{"formula": "RbNaLa2Br8", "sg": "P2/m, #10", "xc": "r2SCAN+rVV10 shifted to the HSE06 gap", "refractive index n at 35° from [100] (λ = 589 nm)": 1.75, "index of refraction along b at a wavelength of 589 nm": 1.82, "RI at 589 nm (38° from the c axis)": 1.85}
{"formula": "Tl3Sm3HfS8", "sg": "R-3m, #166", "xc": "r2SCAN+rVV10 shifted to the HSE06 gap", "n_o(589 nm)": 2.74, "index of refraction along c at a wavelength of 589 nm": 2.81}
{"formula": "Pm2TeS2", "sg": "P-3m1, #164", "xc": "r2SCAN+rVV10 shifted to the HSE06 gap", "n_o(589 nm)": 2.88, "index of refraction along c at a wavelength of 589 nm": 2.81}
{"formula": "Rb6BiSb", "sg": "P-6m2, #187", "xc": "r2SCAN shifted to the HSE06 gap + spin-orbit coupling", "n_o(589 nm)": 2.42, "index of refraction along c at a wavelength of 589 nm": 2.76}
{"formula": "C12H23BrO3", "sg": "P-1, #2", "xc": "r2SCAN+rVV10 shifted to the HSE06 gap", "index of refraction at 589 nm for light polarized almost perpendicular to the ac-plane": 1.58, "RI at 589 nm (34° from the c axis)": 1.59, "refractive index n at 28° from [100] (λ = 589 nm)": 1.66}
{"formula": "MgCN2", "sg": "Pnma, #62", "xc": "r2SCAN shifted to the HSE06 gap", "real part of the refractive index for E ∥ a at 589 nm": 1.88, "index of refraction along b at a wavelength of 589 nm": 1.65, "index of refraction along c at a wavelength of 589 nm": 2.21}
{"formula": "CsK2MnCl5", "sg": "I4/mcm, #140", "xc": "r2SCAN+U+rVV10 shifted to the HSE06 gap", "n_o(589 nm)": 1.66, "index of refraction along c at a wavelength of 589 nm": 1.68}
{"formula": "Rb4HgP2S8", "sg": "P-1, #2", "xc": "r2SCAN+rVV10 shifted to the HSE06 gap", "refractive index at 589 nm in a direction 14° from the b axis": 2.05, "refractive index n at 31° from [100] (λ = 589 nm)": 2.08, "RI at 589 nm (26° from the c axis)": 2.27}
{"formula": "Ba2AgSbO6", "sg": "I4/m, #87", "xc": "r2SCAN shifted to the HSE06 gap", "n_o(589 nm)": 3.80, "index of refraction along c at a wavelength of 589 nm": 3.25}
{"formula": "Tl5I2Cl3", "sg": "C2/m, #12", "xc": "r2SCAN+rVV10 shifted to the HSE06 gap", "RI at 589 nm (19° from the c axis)": 2.34, "refractive index n at 55° from [100] (λ = 589 nm)": 2.37, "index of refraction along b at a wavelength of 589 nm": 2.38}
{"formula": "MgSO4·H2O", "sg": "C2/c, #15", "lab value": "refractive index 1.523 (monoclinic, single value listed)", "xc": "r2SCAN shifted to the HSE06 gap", "RI at 589 nm (43° from the c axis)": 1.54, "index of refraction along b at a wavelength of 589 nm": 1.55, "refractive index n at 17° from [100] (λ = 589 nm)": 1.60}
{"formula": "K3PmBi2Se6", "sg": "C2/m, #12", "xc": "r2SCAN+rVV10 shifted to the HSE06 gap", "index of refraction at 589 nm for light polarized perpendicular to the ab-plane": 2.77, "index of refraction along b at a wavelength of 589 nm": 3.17, "real part of the refractive index for E ∥ a at 589 nm": 3.17}
{"formula": "PbS", "sg": "Cmcm, #63", "lab value": "PbS (Fm-3m): refractive index 4.1; PbS (galena, Fm-3m): refractive index 4.3 (at 589 nm)", "xc": "r2SCAN+rVV10 shifted to the HSE06 gap", "real part of the refractive index for E ∥ a at 589 nm": 4.56, "index of refraction along b at a wavelength of 589 nm": 3.76, "index of refraction along c at a wavelength of 589 nm": 4.67}
{"formula": "CsDyMnBr6", "sg": "P312", "xc": "r2SCAN+U+rVV10 shifted to the HSE06 gap", "n_o(589 nm)": 1.78, "index of refraction along c at a wavelength of 589 nm": 1.77}
{"formula": "C4H7AgN2O3", "sg": "C2221, #20", "xc": "r2SCAN+rVV10 shifted to the HSE06 gap", "real part of the refractive index for E ∥ a at 589 nm": 1.73, "index of refraction along b at a wavelength of 589 nm": 1.77, "index of refraction along c at a wavelength of 589 nm": 1.75}
{"formula": "LaCu2ScO2Se2", "sg": "P4mm", "xc": "r2SCAN shifted to the HSE06 gap", "n_o(589 nm)": 3.27, "index of refraction along c at a wavelength of 589 nm": 2.97}
{"formula": "CdSiN2", "sg": "I-42d", "xc": "r2SCAN shifted to the HSE06 gap", "n_o(589 nm)": 2.31, "index of refraction along c at a wavelength of 589 nm": 2.25}
{"formula": "BiAuSnTe3", "sg": "P21/m, #11", "xc": "r2SCAN+rVV10 shifted to the HSE06 gap", "RI at 589 nm (almost normal to the bc plane)": 5.31, "index of refraction along b at a wavelength of 589 nm": 6.11, "RI at 589 nm (4° from the c axis)": 5.41}
{"formula": "K2VI5", "sg": "C2", "xc": "r2SCAN+U+rVV10 shifted to the HSE06 gap", "refractive index at 589 nm normal to the bc plane": 2.00, "index of refraction along b at a wavelength of 589 nm": 2.08, "index of refraction along c at a wavelength of 589 nm": 2.10}
{"formula": "Ag2TeSeS2", "sg": "Cc, #9", "xc": "r2SCAN+rVV10 shifted to the HSE06 gap", "RI at 589 nm (51° from the c axis)": 3.82, "refractive index n at 22° from [100] (λ = 589 nm)": 4.16, "index of refraction along b at a wavelength of 589 nm": 4.46}
{"formula": "KSn2Br5", "sg": "I4/mcm", "xc": "r2SCAN+rVV10 shifted to the HSE06 gap", "n_o(589 nm)": 2.42, "index of refraction along c at a wavelength of 589 nm": 2.30}
{"formula": "pyromorphite (Pb5(PO4)3Cl)", "lab value": "refractive index 2.06 (pyromorphite, at 589 nm, in the basal plane), refractive index 2.048 (apatite, at 589 nm, along c)", "xc": "r2SCAN shifted to the HSE06 gap + spin-orbit coupling", "n_o(589 nm)": 2.09, "index of refraction along c at a wavelength of 589 nm": 2.10}
{"formula": "CuAsTeSe", "sg": "R3m, #160", "xc": "r2SCAN+rVV10 shifted to the HSE06 gap", "n_o(589 nm)": 3.59, "index of refraction along c at a wavelength of 589 nm": 2.81}
{"formula": "RbLiUCl6", "sg": "P-31c", "xc": "r2SCAN+U shifted to the HSE06 gap", "n_o(589 nm)": 1.67, "index of refraction along c at a wavelength of 589 nm": 1.65}
{"formula": "Cs2Sc2USe6", "sg": "C2/m, #12", "xc": "r2SCAN+rVV10 shifted to the HSE06 gap", "index of refraction at 589 nm for light polarized perpendicular to the ab-plane": 2.19, "refractive index at 589 nm in a direction 18° from the b axis": 2.42, "refractive index n at 18° from [100] (λ = 589 nm)": 2.43}
{"formula": "LaNiIO6", "sg": "P312, #149", "xc": "r2SCAN shifted to the HSE06 gap", "n_o(589 nm)": 1.96, "index of refraction along c at a wavelength of 589 nm": 1.92}
{"formula": "Pb4Bi2S7", "sg": "R-3m, #166", "xc": "r2SCAN shifted to the HSE06 gap + spin-orbit coupling", "n_o(589 nm)": 4.54, "index of refraction along c at a wavelength of 589 nm": 4.42}
{"formula": "BaPr2ZnS5", "sg": "I4/mcm, #140", "xc": "r2SCAN shifted to the HSE06 gap", "n_o(589 nm)": 2.65, "index of refraction along c at a wavelength of 589 nm": 2.61}
{"formula": "CaBi4O9", "sg": "P2/c", "xc": "r2SCAN shifted to the HSE06 gap", "refractive index n at 7° from [100] (λ = 589 nm)": 2.51, "index of refraction along b at a wavelength of 589 nm": 2.60, "refractive index (589 nm, nearly ⊥ ab plane)": 2.64}
{"formula": "GaSnF4", "sg": "C2/m", "xc": "r2SCAN shifted to the HSE06 gap", "refractive index n at 6° from [100] (λ = 589 nm)": 1.77, "index of refraction along b at a wavelength of 589 nm": 1.79, "refractive index (589 nm, nearly ⊥ ab plane)": 1.84}
{"formula": "C10H8F5O4Re", "sg": "P-1", "xc": "r2SCAN+rVV10 shifted to the HSE06 gap", "refractive index n at 42° from [100] (λ = 589 nm)": 1.70, "refractive index at 589 nm in a direction 36° from the b axis": 1.91, "RI at 589 nm (48° from the c axis)": 1.95}
{"formula": "Ba2YMnS5", "sg": "Cmc21, #36", "xc": "r2SCAN+rVV10 shifted to the HSE06 gap", "real part of the refractive index for E ∥ a at 589 nm": 1.92, "index of refraction along b at a wavelength of 589 nm": 2.31, "index of refraction along c at a wavelength of 589 nm": 1.94}